formula & space group & method & result \\
\hline
ZrZnIn2 & P4/mmm & r2SCAN & zirconium 4d occupation number per atom 3.5; centroid of the occupied Zr 4d PDOS (EF = 0) -2.17 eV; zinc 3d occupation number per atom 10; centroid of the occupied Zn 3d PDOS (EF = 0) -7.73 eV; indium 5s occupation number per atom 1.1; centroid of the occupied In 5s PDOS (EF = 0) -6.42 eV \\
Ti2MnCo3 & Cmmm, no. 65 & r2SCAN & titanium 3d occupation number per atom 3.0; centroid of the occupied Ti 3d PDOS (EF = 0) -2.45 eV; manganese 3d occupation number per atom 5.7; centroid of the occupied Mn 3d PDOS (EF = 0) -2.63 eV; cobalt 3d occupation number per atom 7.8; centroid of the occupied Co 3d PDOS (EF = 0) -2.43 eV \\
Cs4NdAc3S8 & R-3m & r2SCAN+rVV10 & sulfur 3p occupation number per atom 4.9; band center ε_3p − E_VBM of occupied S states -0.85 eV \\
C22H12N2 & P2_1/c, no. 14 & r2SCAN+rVV10 & carbon 2p occupation number per atom 2.7; band center ε_2p − E_VBM of occupied C states -5.20 eV; hydrogen 1s occupation number per atom 0.7; band center ε_1s − E_VBM of occupied H states -6.23 eV; nitrogen 2p occupation number per atom 3.4; band center ε_2p − E_VBM of occupied N states -3.72 eV \\
Sc10Si3As3 & P-62m, no. 189 & r2SCAN & arsenic 4p occupation number per atom 4.0; centroid of the occupied As 4p PDOS (EF = 0) -3.78 eV \\
CsRbBi & R3m, no. 160 & r2SCAN+rVV10 & cesium 5p occupation number per atom 6.0; band center ε_5p − E_VBM of occupied Cs states -9.83 eV; rubidium 4p occupation number per atom 6.0; band center ε_4p − E_VBM of occupied Rb states -12.63 eV; bismuth 6s occupation number per atom 1.8; band center ε_6s − E_VBM of occupied Bi states -9.63 eV \\
Fe(SeO4)Cl & P4/nmm & r2SCAN+U & iron 3d occupation number per atom 5.7; band center ε_3d − E_VBM of occupied Fe states -5.66 eV; selenium 4p occupation number per atom 1.4; band center ε_4p − E_VBM of occupied Se states -5.61 eV; chlorine 3p occupation number per atom 5.6; band center ε_3p − E_VBM of occupied Cl states -1.08 eV \\
RhPtZn & Pm, no. 6 & r2SCAN & rhodium 4d occupation number per atom 8.5; centroid of the occupied Rh 4d PDOS (EF = 0) -2.30 eV; platinum 5d occupation number per atom 9.1; centroid of the occupied Pt 5d PDOS (EF = 0) -3.53 eV; zinc 3d occupation number per atom 10; centroid of the occupied Zn 3d PDOS (EF = 0) -7.07 eV \\
SrMg4Au2 & P4_2/mnm, no. 136 & r2SCAN & gold 5d occupation number per atom 9.8; centroid of the occupied Au 5d PDOS (EF = 0) -5.01 eV \\
Mn2FeSbO6 & P2_1/c, no. 14 & r2SCAN+U & antimony 5p occupation number per atom 1.1; band center ε_5p − E_VBM of occupied Sb states -5.66 eV; oxygen 2p occupation number per atom 5.2; band center ε_2p − E_VBM of occupied O states -3.43 eV \\
YAs3O9 & Cc, no. 9 & r2SCAN & yttrium 4d occupation number per atom 1.1; band center ε_4d − E_VBM of occupied Y states -2.60 eV; arsenic 4s occupation number per atom 0.5; band center ε_4s − E_VBM of occupied As states -8.52 eV; arsenic 4p occupation number per atom 1.2; band center ε_4p − E_VBM of occupied As states -4.59 eV \\
ScZrCoIr & F-43m, no. 216 & r2SCAN & iridium 5d occupation number per atom 8.0; centroid of the occupied Ir 5d PDOS (EF = 0) -3.38 eV \\